When Ta2CrFe in Fm-3m (+3% biaxial strain in the (001) plane, other dimensions held) is calculated with DFT (LDA), the theoretical band gap is 0.00 eV.
We ran DFT-r2SCAN on Au₂CuAlTe₄ in Aem2 (at 1 GPa) and found that its theoretical band gap is 0.00 eV.
We ran DFT-HSE06 on Ce₃ONS₂ in C2/m and found that its theoretical band gap is 1.63 eV.
We ran DFT-HSE06 on Zr₃Te₄Se₂ in Cm and found that its theoretical band gap is 0.00 eV.
When tetragonal scheelite bismuth orthovanadate in I4₁/a (-3% uniaxial strain along [001]) is calculated with DFT-PBEsol, the theoretical band gap is 2.01 eV.
When silver lanthanum double molybdate (LaAgMo₂O₈) in I4̄ is calculated with DFT-HSE06, the theoretical band gap is 4.01 eV.
When ordered Hf₀.₂Ti₀.₈S₂ in C2/m (+0.8% biaxial strain in the (001) plane) is calculated with EV93, the theoretical band gap is 0.34 eV.
When C₁₀H₆Cl₂AuI₄N₂ in P1̄ is calculated with HSE06+D3(BJ) (remark: doubtful: the cells may be in different spin or electronic states, so their differences needn't come from the stated change), the theoretical band gap is 0.00 eV.
When 6H-ZnSe in P63mc is calculated with GW (G₀W₀@r2SCAN), the theoretical band gap is 2.70 eV. Experimentally, ZnSe (F-43m) has a band gap of 2.7 eV (bulk).
When Ga₂TiO₅ in Cmcm is calculated with DFT-HSE06, the theoretical band gap is 4.63 eV.
When LaIrAl₆ in P4/mmm is calculated with DFT-r2SCAN, the theoretical band gap is 0.00 eV.
When PrMnGeO₅ in P1̄ is calculated with DFT-HSE06 (remark: 4f levels left out), the theoretical band gap is 2.99 eV.
When CoNi₃ in P4/mmm is calculated with DFT-r2SCAN, the theoretical band gap is 0.00 eV.
When RbScO2 in I-42d is calculated with DFT-HSE06, the theoretical band gap is 4.99 eV.
We ran DFT-PBEsol on ZrNbC₂ in P6̄m2 (at 5 GPa) and found that its theoretical band gap is 0.00 eV.
We ran optB88-vdW on the (010) Mg₂Au₃Ag₃ surface in Immm (9.6 Å film) and found that its theoretical band gap is 0.00 eV.